Computed values

Calculations on Pd5SnTe2 (I4/mmm) with r²SCAN+rVV10 yield a total magnetic moment per formula unit of 0.00 μB. Calculations on La2SnS5 (Pbam) with r²SCAN+rVV10 yield a magnetic moment of 0.00 μB per formula unit. Calculations on CaY2Pd (Pnma) with r2SCAN yield a total spin moment per formula unit of 0.47 μB. Calculations on MnPdZn (I4mm) with r2SCAN yield a total magnetic moment per formula unit of 4.1 μB. Calculations on MnCoPtAl (F-43m) with PBEsol yield a net moment of 5.0 μB/formula unit. With PBEsol, we obtain for FeCo3Ni2 (P-1) (remark: another spin order may be lower) a total magnetic moment of 8.63 μB/formula unit. With r2SCAN, we obtain for Ba35GdGe16O4 (Pm) (remark: the magnetic order is undecided) a magnetic moment of 7.97 μB/formula unit. With PBEsol, we obtain for V3Sb2Se3 (P-62m) (remark: another spin order may be lower) a net magnetic moment of 3.63 μB/formula unit. Calculations on LiOH·H2O (C2/m) with r²SCAN+D4 yield a net moment per formula unit of 0.00 μB. With r²SCAN+rVV10, we obtain for Tl2HgSiSe4 (I-42m) a net moment per formula unit of 0.00 μB. Calculations on ArTl2SiF6 (I4/mmm) with r2SCAN yield a net moment of 0.00 μB/formula unit. With PW91, we obtain for CoIr (P4/mmm) (remark: other calculations of this phase find no net moment) a net moment of 1.05 μB/formula unit. Calculations on La3InO6 (P21/c) with r2SCAN yield a magnetic moment of 0.00 μB per formula unit. With r2SCAN, we obtain for Bi2O2S (Pnnm) a total spin moment per formula unit of 0.00 μB. Calculations on Gd2BiO2 (I4/mmm) with r2SCAN yield a total magnetic moment of 0.00 μB per formula unit. Calculations on chalcopyrite MnGeP2 with B3LYP (remark: in its own antiferromagnetic order) yield a total spin moment of 0.00 μB/formula unit.